Within r2SCAN+rVV10, C4H7KO6 (space group Cc, no. 9) is found to have a volume of the unit cell of 690.5 Å³ and a number of atoms in the cell of 72.
Within GGA-PBEsol, InAlB2As4 (space group I-42m, no. 121) is found to have a volume of the unit cell (16 atoms) of 304.0 Å³.
Within r2SCAN+D3(BJ)+SOC, ZnTe (zinc telluride) is found to have a volume of the unit cell of 224.5 Å³ and a number of formula units Z of 4.
Within GGA-PBE, Y2NH2 (space group P-3m1, no. 164) is found to have a volume of the unit cell of 63.90 Å³ and a number of atoms in the cell of 5.
KB5C (space group Ima2) was studied in GGA-PBE, where its volume of the unit cell equals 282.8 Å³, its number of formula units Z equals 4 and its volume per atom equals 10.10 Å³.
Within LDA, Ta2Si (space group P-3m1) is found to have a volume of the unit cell (Z = 1) of 50.26 Å³.
LiZn2AlS4 (space group I-4, no. 82) was studied in HSE, where its volume of the unit cell (Z = 2) equals 316.2 Å³.
Within GGA-PBEsol, Cu4Ge2SeSTe4 (space group Cm, no. 8) is found to have a volume of the unit cell of 571.7 Å³ and a number of formula units Z of 2.
Ni3Pt6InSn2Sb6 (space group P-62m, no. 189) was studied in r²SCAN, where its volume of the unit cell (36 atoms) equals 697.0 Å³ and its volume per atom equals 19.36 Å³.
W3Mo2C5 (space group P-6m2, no. 187) was studied in r2SCAN+SOC, where its volume of the unit cell equals 103.8 Å³ and its number of formula units Z equals 1.
TiV3Sn2Ge2 (space group P3m1, no. 156) was studied in GGA-PBEsol, where its volume of the unit cell (8 atoms) equals 138.5 Å³.
Within GGA-PBEsol, SnOS (space group P213, no. 198) is found to have a volume of the unit cell (Z = 4) of 188.0 Å³.